- La2AuSe (No. 63): r²SCAN+rVV10 theoretical band gap with spin-orbit coupling 0.00 eV
- ZnxMg1−xTiO3 (x = 0.125) (No. 148), random solid solution: HSE06 theoretical band gap with spin-orbit coupling 5.15 eV
- CoThI (No. 164): r²SCAN+rVV10 theoretical band gap with spin-orbit coupling 0.00 eV
- Ba5AgAu4 (No. 123): r2SCAN theoretical band gap with spin-orbit coupling 0.00 eV
- sigma-Nb2Pt: r2SCAN theoretical band gap with spin-orbit coupling 0.00 eV [measured: band gap 0 eV (a metal, no gap)]
- NiGaTe (No. 166): HSE06 theoretical band gap with spin-orbit coupling 0.00 eV
- Hf2ZrGe (No. 63): r2SCAN theoretical band gap with spin-orbit coupling 0.00 eV
- AgMgSnSe4 (No. 74): r²SCAN+rVV10 theoretical band gap with spin-orbit coupling 0.00 eV
- Au5Bi4 (No. 139): r2SCAN theoretical band gap with spin-orbit coupling 0.00 eV
- Li3MnNp3Se8 (No. 166): r2SCAN theoretical band gap with spin-orbit coupling 0.00 eV
- TaPt2Zn (P4/mmm): r2SCAN theoretical band gap with spin-orbit coupling 0.00 eV
- Ta3VC2As2 (No. 156): r2SCAN theoretical band gap with spin-orbit coupling 0.00 eV